{"formula": "Ni2PdPt8", "sg": "C2/m", "xc": "r2SCAN", "electron occupation of the 3d subshell per nickel atom": 8.6, "centre of gravity of the occupied Ni 3d states with respect to the Fermi energy [eV]": -2.27, "electron occupation of the 4d subshell per palladium atom": 9.2, "centre of gravity of the occupied Pd 4d states with respect to the Fermi energy [eV]": -2.85, "electron occupation of the 5d subshell per platinum atom": 9.0, "centre of gravity of the occupied Pt 5d states with respect to the Fermi energy [eV]": -3.43}
{"formula": "Ca2Pd3AgGe4", "sg": "P-4m2", "xc": "r2SCAN", "electron occupation of the 4d subshell per palladium atom": 9.3, "centre of gravity of the occupied Pd 4d states with respect to the Fermi energy [eV]": -3.65, "electron occupation of the 4d subshell per silver atom": 9.7, "centre of gravity of the occupied Ag 4d states with respect to the Fermi energy [eV]": -5.49, "electron occupation of the 4s subshell per germanium atom": 1.6, "centre of gravity of the occupied Ge 4s states with respect to the Fermi energy [eV]": -8.73}
{"formula": "NaCrPuO6", "sg": "C2/c", "xc": "r2SCAN+U", "electron occupation of the 2p subshell per oxygen atom": 4.5, "centroid of the occupied O 2p PDOS (E_VBM = 0) [eV]": -3.23}
{"formula": "Fr2HfTe3O12", "sg": "R-3m", "xc": "r2SCAN", "electron occupation of the 5d subshell per hafnium atom": 1.7, "centroid of the occupied Hf 5d PDOS (E_VBM = 0) [eV]": -3.11, "electron occupation of the 5s subshell per tellurium atom": 0.7, "centroid of the occupied Te 5s PDOS (E_VBM = 0) [eV]": -9.71, "electron occupation of the 5p subshell per tellurium atom": 1.3, "centroid of the occupied Te 5p PDOS (E_VBM = 0) [eV]": -5.57}
{"formula": "CrMn2Ru3", "sg": "C2/c", "xc": "r2SCAN", "electron occupation of the 3d subshell per chromium atom": 5.0, "centre of gravity of the occupied Cr 3d states with respect to the Fermi energy [eV]": -1.99, "electron occupation of the 3d subshell per manganese atom": 5.6, "centre of gravity of the occupied Mn 3d states with respect to the Fermi energy [eV]": -2.93, "electron occupation of the 4d subshell per ruthenium atom": 7.4, "centre of gravity of the occupied Ru 4d states with respect to the Fermi energy [eV]": -2.80}
{"formula": "CsCuCl2F", "sg": "I4/mmm", "xc": "r2SCAN+U+rVV10", "electron occupation of the 2p subshell per fluorine atom": 5.7, "centroid of the occupied F 2p PDOS (E_VBM = 0) [eV]": -2.88}
{"formula": "Fe2Co5Si", "sg": "Pbam", "xc": "r2SCAN", "electron occupation of the 3d subshell per iron atom": 6.7, "centre of gravity of the occupied Fe 3d states with respect to the Fermi energy [eV]": -3.22, "electron occupation of the 3d subshell per cobalt atom": 7.8, "centre of gravity of the occupied Co 3d states with respect to the Fermi energy [eV]": -2.48, "electron occupation of the 3p subshell per silicon atom": 3.2, "centre of gravity of the occupied Si 3p states with respect to the Fermi energy [eV]": -4.90}
{"formula": "Tl3Bi2CrTe6", "sg": "C2/m", "xc": "r2SCAN+rVV10", "electron occupation of the 3d subshell per chromium atom": 4.8, "centre of gravity of the occupied Cr 3d states with respect to the Fermi energy [eV]": -2.52, "electron occupation of the 5s subshell per tellurium atom": 1.8, "centre of gravity of the occupied Te 5s states with respect to the Fermi energy [eV]": -11.21, "electron occupation of the 5p subshell per tellurium atom": 4.4, "centre of gravity of the occupied Te 5p states with respect to the Fermi energy [eV]": -2.70}
{"formula": "Y2InAl", "sg": "P4/mmm", "xc": "r2SCAN", "electron occupation of the 3p subshell per aluminum atom": 2.2, "centre of gravity of the occupied Al 3p states with respect to the Fermi energy [eV]": -2.25}
{"formula": "CsK2TlBr4", "sg": "P2/m", "xc": "r2SCAN+rVV10", "electron occupation of the 5p subshell per cesium atom": 6.0, "centroid of the occupied Cs 5p PDOS (E_VBM = 0) [eV]": -6.70, "electron occupation of the 3p subshell per potassium atom": 6.0, "centroid of the occupied K 3p PDOS (E_VBM = 0) [eV]": -11.99, "electron occupation of the 6s subshell per thallium atom": 1.9, "centroid of the occupied Tl 6s PDOS (E_VBM = 0) [eV]": -3.34}
{"formula": "Ta4CSe5", "sg": "C2/m", "xc": "r2SCAN", "electron occupation of the 5d subshell per tantalum atom": 3.9, "electron occupation of the 2p subshell per carbon atom": 3.3, "centre of gravity of the occupied C 2p states with respect to the Fermi energy [eV]": -5.73, "electron occupation of the 4p subshell per selenium atom": 4.4, "centre of gravity of the occupied Se 4p states with respect to the Fermi energy [eV]": -4.07}
{"formula": "Mg3TaRh4", "sg": "R-3m", "xc": "r2SCAN", "electron occupation of the 5d subshell per tantalum atom": 3.7, "centre of gravity of the occupied Ta 5d states with respect to the Fermi energy [eV]": -3.44, "electron occupation of the 4d subshell per rhodium atom": 8.6, "centre of gravity of the occupied Rh 4d states with respect to the Fermi energy [eV]": -2.59}
{"formula": "Ra3Ga3NbSi2O14", "sg": "P321", "xc": "r2SCAN", "electron occupation of the 4s subshell per gallium atom": 0.5, "centroid of the occupied Ga 4s PDOS (E_VBM = 0) [eV]": -5.74, "electron occupation of the 4p subshell per gallium atom": 0.8, "centroid of the occupied Ga 4p PDOS (E_VBM = 0) [eV]": -3.44, "electron occupation of the 4d subshell per niobium atom": 2.5, "centroid of the occupied Nb 4d PDOS (E_VBM = 0) [eV]": -3.14}
{"formula": "Rh2CrSn", "sg": "I4/mmm", "xc": "r2SCAN", "electron occupation of the 5p subshell per tin atom": 2.7, "centre of gravity of the occupied Sn 5p states with respect to the Fermi energy [eV]": -4.15}
{"formula": "C12H10MnN2O6", "sg": "C2/c", "xc": "r2SCAN+rVV10", "electron occupation of the 2p subshell per nitrogen atom": 3.3, "centroid of the occupied N 2p PDOS (E_VBM = 0) [eV]": -5.30, "electron occupation of the 1s subshell per hydrogen atom": 0.5, "centroid of the occupied H 1s PDOS (E_VBM = 0) [eV]": -7.42, "electron occupation of the 3d subshell per manganese atom": 5.2, "centroid of the occupied Mn 3d PDOS (E_VBM = 0) [eV]": -1.77}
{"formula": "Zr5TiRh6", "sg": "C2/m", "xc": "r2SCAN", "electron occupation of the 4d subshell per zirconium atom": 2.9, "centre of gravity of the occupied Zr 4d states with respect to the Fermi energy [eV]": -2.62, "electron occupation of the 3d subshell per titanium atom": 2.7, "centre of gravity of the occupied Ti 3d states with respect to the Fermi energy [eV]": -2.66, "electron occupation of the 4d subshell per rhodium atom": 8.3, "centre of gravity of the occupied Rh 4d states with respect to the Fermi energy [eV]": -3.11}